Computed values

Calculations on NiAs-type rhodium monotelluride(10-11) with r²SCAN yield a workfunction of 4.66 eV. Calculations on Y2Se(001) in Cmcm with r²SCAN yield a workfunction of 3.27 eV.